At the r2SCAN level, W3MoSi2C6 (P3m1) shows a conventional cell volume (12 atoms) of 143.1 Å³ and a volume per atom of 11.93 Å³.

According to r2SCAN, VNiPt (Ama2) has a conventional cell volume of 155.4 Å³, a number of atoms in the cell of 12 and a volume per atom of 12.95 Å³.

At the HSE06 level, Pt2CuLi (Pmmm) shows a cell volume of 54.39 Å³, a number of atoms in the cell of 4 and a volume per atom of 13.60 Å³.

At the r2SCAN level, Ag3PSe4 (P-43n) shows a volume of the unit cell of 382.4 Å³ and a number of formula units Z of 2.

According to WC, wurtzite BAs (P63mc) has a unit cell volume (4 atoms) of 54.48 Å³.

At the r2SCAN level, MgZrRuAg (P4mm) shows a volume of the unit cell (Z = 1) of 71.85 Å³ and a volume per atom of 17.96 Å³.

At the r²SCAN+U level, SrLa2Fe2O7 (I4/mmm) shows a cell volume V of 314.4 Å³ and a number of atoms in the cell of 24.

At the r2SCAN level, CaCdOSe (P63mc) shows a unit-cell volume (Z = 2) of 168.0 Å³.

According to PET-OMat-S (machine-learned potential), SnO2 (Fd-3m) has a unit cell volume (48 atoms) of 744.3 Å³.

At the revPBE level, TiGeO4 (P-4m2) shows a volume of the unit cell (Z = 1) of 64.14 Å³.

According to r2SCAN, Ba2Mn2AlIn5 (I4/mmm) (remark: not the ground state) has a unit-cell volume (20 atoms) of 538.5 Å³.

At the r2SCAN level, Nb2Te2S (P21/m) shows a unit cell volume (Z = 2) of 269.6 Å³.

At the r2SCAN level, SrMgPF (P4/nmm) shows a unit cell volume of 158.4 Å³ and a number of atoms in the cell of 8.

According to r2SCAN, BaSrHgGe (Imma) has a cell volume (Z = 4) of 532.3 Å³.

At the r2SCAN level, Nb8O9N7 (Pmm2) shows a volume of the unit cell of 312.0 Å³, a number of atoms in the cell of 24 and a volume per atom of 13.00 Å³.

At the HSE06 level, Ag2Nb(S2)(P2S6) (Pnma) shows a cell volume V of 2284 Å³ and a number of formula units Z of 8.

According to PET-OMat-S (machine-learned potential), MgNi2As (Cmcm) has a unit cell volume (Z = 4) of 225.9 Å³.

At the SevenNet-l3i5 (machine-learned potential) level, Fe2IrAl3 (P4/mmm) shows a cell volume of 74.33 Å³, a number of atoms in the cell of 6 and a volume per atom of 12.39 Å³.

At the OFR2 level, V3PbC (Cmcm) shows a unit cell volume (Z = 4) of 282.1 Å³ and a volume per atom of 14.11 Å³.

At the WC level, Na3TeF (Pm-3m) shows a volume of the unit cell (5 atoms) of 102.6 Å³.

At the PET-OMAD-S (machine-learned potential) level, MgZnO2 (Pmmn) shows a volume of the conventional unit cell of 76.33 Å³, a number of formula units Z of 2 and a volume per atom of 9.541 Å³.

According to PBEsol+SOC, Ga4AlN4As (Imm2) has a conventional cell volume of 259.9 Å³, a number of atoms in the cell of 20 and a volume per atom of 13.00 Å³.

According to PBEsol, In2AlB2N5 (R3m) has a unit cell volume (hexagonal axes) of 313.3 Å³, a number of atoms in the cell of 30 and a volume per atom of 10.44 Å³.

At the PBEsol level, NbMo2CrN4 (P2/m) shows a unit cell volume of 76.49 Å³ and a number of formula units Z of 1.